formula & symmetry & functional & remark & total spin moment per formula unit [μB] \\
\hline
CrNbCN & #160 & HSE06 & another spin order may be lower & 2.0 \\
Na₂InHf₂N₄F & #166 & HSE06 & - & 0.00 \\
Fe₃PtNi₈ & #12 & PBEsol & another spin order may be lower & 14.29 \\
low-temperature tetragonal MgTi₂O₄ & - & r2SCAN & - & 0.00 \\
Ti₅CuSn₃ & #193 & LDA & - & 0.00 \\
Ba2FeUO6 & Fm-3m & r2SCAN & - & 6.0 \\
Hf3HF11 & Iba2 & r2SCAN & - & 0.00 \\
CaBeGe & #187 & r2SCAN+rVV10 & - & 0.00 \\
MgMn₄Se₅ & #82 & r2SCAN+rVV10 & - & 0.00 \\
Cu3ZnO4 & P-43n & r2SCAN+U & - & 0.00 \\
Ni₄MnO₈ & #1 & r2SCAN+U & - & 3.00 \\
PbCN₂ & #166 & r2SCAN+rVV10 & - & 0.00 \\